Calculated properties

compound; space group; case; theory; remark; result
Ag2CrO2; -; (10-10) film, about 10 Å thick, with Au for the outermost Ag; PBEsol+DMFT; -; "largest long-lived d-shell local moment in the paramagnetic state 2.877 Bohr magnetons; maximum instantaneous local moment of a d shell 3.037 Bohr magnetons"
Co4PtCu; Pmm2; -; PBEsol+DMFT; -; "largest long-lived d-shell local moment in the paramagnetic state 1.010 Bohr magnetons; maximum instantaneous local moment of a d shell 1.681 Bohr magnetons; effective mass enhancement 2.431"
MnFe5In4; P4/mmm; -; PBEsol+DMFT; -; "largest long-lived d-shell local moment in the paramagnetic state 2.558 Bohr magnetons; maximum instantaneous local moment of a d shell 2.996 Bohr magnetons"
Pt7Ni; Fm-3m; (001) plane strained biaxially by +2%; PBEsol+DMFT; -; "largest long-lived d-shell local moment in the paramagnetic state 0.813 Bohr magnetons; maximum instantaneous local moment of a d shell 1.057 Bohr magnetons"
CuAgBr2Cl2; C2; -; PBEsol+DMFT; not the ground state; "largest long-lived d-shell local moment in the paramagnetic state 0.012 Bohr magnetons; maximum instantaneous local moment of a d shell 0.205 Bohr magnetons; effective mass enhancement 1.000"
Cu2CrGeSe4; I-42m; (001) plane strained biaxially by -3%; PBEsol+DMFT; -; "largest long-lived d-shell local moment in the paramagnetic state 4.117 Bohr magnetons; maximum instantaneous local moment of a d shell 4.238 Bohr magnetons"
Ta2VFe3; R-3m; (0001) plane strained biaxially by +1.5%; PBEsol+DMFT; -; "largest long-lived d-shell local moment in the paramagnetic state 0.393 Bohr magnetons; maximum instantaneous local moment of a d shell 1.818 Bohr magnetons; effective mass enhancement 1.352"
NiIn4Ag; P4/mmm; (001) plane strained biaxially by +0.5%; PBEsol+DMFT; -; "largest long-lived d-shell local moment in the paramagnetic state 0.046 Bohr magnetons; maximum instantaneous local moment of a d shell 0.925 Bohr magnetons; effective mass enhancement 1.101"
VSe2; P42/mnm; -; PBEsol+DMFT; -; "largest long-lived d-shell local moment in the paramagnetic state 0.581 Bohr magnetons; maximum instantaneous local moment of a d shell 1.921 Bohr magnetons; effective mass enhancement 1.575"
VFeCoGa; P4/nmm; -; PBEsol+DMFT; -; "largest long-lived d-shell local moment in the paramagnetic state 0.502 Bohr magnetons; maximum instantaneous local moment of a d shell 1.808 Bohr magnetons; effective mass enhancement 1.816"
V2MoS8; Cmm2; at 0.5 GPa; PBEsol+DMFT; -; "largest long-lived d-shell local moment in the paramagnetic state 0.104 Bohr magnetons; maximum instantaneous local moment of a d shell 1.739 Bohr magnetons; effective mass enhancement 1.094"
Rh8Co; I4/mmm; at 6 GPa; PBEsol+DMFT; -; "largest long-lived d-shell local moment in the paramagnetic state 0.663 Bohr magnetons; maximum instantaneous local moment of a d shell 1.667 Bohr magnetons; effective mass enhancement 1.354"
Ca3CrN3; Cmcm; neutral Ca vacancy (site 1 of 2), cell size N_atoms = 28; PBEsol+DMFT; -; "largest long-lived d-shell local moment in the paramagnetic state 0.952 Bohr magnetons; maximum instantaneous local moment of a d shell 1.809 Bohr magnetons"
NbCu3; Fm-3m; -; PBEsol+DMFT; -; "largest long-lived d-shell local moment in the paramagnetic state 0.101 Bohr magnetons; maximum instantaneous local moment of a d shell 1.796 Bohr magnetons; effective mass enhancement 1.089"
PdPtNi2Te8; C2/m; -; PBEsol+DMFT; -; "largest long-lived d-shell local moment in the paramagnetic state 0.096 Bohr magnetons; maximum instantaneous local moment of a d shell 1.008 Bohr magnetons; effective mass enhancement 1.102"
RuAsSe; P21/c; -; PBEsol+DMFT; -; "largest long-lived d-shell local moment in the paramagnetic state 0.000 Bohr magnetons; maximum instantaneous local moment of a d shell 1.433 Bohr magnetons"
Ni8Li3Cu; P-3m1; -; PBEsol+DMFT; -; "largest long-lived d-shell local moment in the paramagnetic state 0.288 Bohr magnetons; maximum instantaneous local moment of a d shell 1.011 Bohr magnetons; effective mass enhancement 2.206"
AuNiCo6In4; P3m1; -; PBEsol+DMFT; -; "largest long-lived d-shell local moment in the paramagnetic state 1.806 Bohr magnetons; maximum instantaneous local moment of a d shell 1.959 Bohr magnetons"
Pd3ZnO6; Cmmm; -0.5% uniaxial strain along [010]; PBEsol+DMFT; -; "largest long-lived d-shell local moment in the paramagnetic state 0.000 Bohr magnetons; maximum instantaneous local moment of a d shell 0.879 Bohr magnetons"
CrIr3(111); Pm-3m; d_slab = 6.5 Å; PBEsol+DMFT; -; "largest long-lived d-shell local moment in the paramagnetic state 1.481 Bohr magnetons; maximum instantaneous local moment of a d shell 2.621 Bohr magnetons; effective mass enhancement 1.581"
V3SnSe8; P-3m1; -; PBEsol+DMFT; -; "largest long-lived d-shell local moment in the paramagnetic state 0.902 Bohr magnetons; maximum instantaneous local moment of a d shell 2.003 Bohr magnetons; effective mass enhancement 1.760"
Co6Sn5Al; Cmmm; -; PBEsol+DMFT; -; "largest long-lived d-shell local moment in the paramagnetic state 0.389 Bohr magnetons; maximum instantaneous local moment of a d shell 1.362 Bohr magnetons; effective mass enhancement 1.694"
MnAl; Pm-3m; Cr substituting for Al, 1 in 16; PBEsol+DMFT; -; "largest long-lived d-shell local moment in the paramagnetic state 2.518 Bohr magnetons; maximum instantaneous local moment of a d shell 3.081 Bohr magnetons"
Co3Ga; Fm-3m; -; PBEsol+DMFT; -; "largest long-lived d-shell local moment in the paramagnetic state 1.698 Bohr magnetons; maximum instantaneous local moment of a d shell 1.914 Bohr magnetons"
Mn3As2O8; P-1; -; PBEsol+DMFT; not the ground state; "largest long-lived d-shell local moment in the paramagnetic state 4.864 Bohr magnetons; maximum instantaneous local moment of a d shell 4.877 Bohr magnetons"
CoPdInSb; Pmn21; -; PBEsol+DMFT; -; "largest long-lived d-shell local moment in the paramagnetic state 0.248 Bohr magnetons; maximum instantaneous local moment of a d shell 1.377 Bohr magnetons; effective mass enhancement 1.417"
PdAuAgSn2; P3m1; cell parameters taken from PdAuCuSn2; PBEsol+DMFT; -; "largest long-lived d-shell local moment in the paramagnetic state 0.000 Bohr magnetons; maximum instantaneous local moment of a d shell 0.676 Bohr magnetons; effective mass enhancement 1.004"
Rh3Li2; R-3m; -; PBEsol+DMFT; -; "largest long-lived d-shell local moment in the paramagnetic state 0.151 Bohr magnetons; maximum instantaneous local moment of a d shell 1.297 Bohr magnetons; effective mass enhancement 1.228"
Fe2SiGe; P21; -; PBEsol+DMFT; -; "largest long-lived d-shell local moment in the paramagnetic state 0.547 Bohr magnetons; maximum instantaneous local moment of a d shell 1.733 Bohr magnetons; effective mass enhancement 1.689"
ScNi4As2(001); P42/mnm; d_slab = 3.7 Å; PBEsol+DMFT; -; "largest long-lived d-shell local moment in the paramagnetic state 0.167 Bohr magnetons; maximum instantaneous local moment of a d shell 1.005 Bohr magnetons; effective mass enhancement 1.657"
Cs2KMoBr6; Fm-3m; -; PBEsol+DMFT; -; "largest long-lived d-shell local moment in the paramagnetic state 2.858 Bohr magnetons; maximum instantaneous local moment of a d shell 3.057 Bohr magnetons"
ordered Hf0.5Ti0.5O2; Pm; -; PBEsol+DMFT; -; "largest long-lived d-shell local moment in the paramagnetic state 0.000 Bohr magnetons; maximum instantaneous local moment of a d shell 1.158 Bohr magnetons"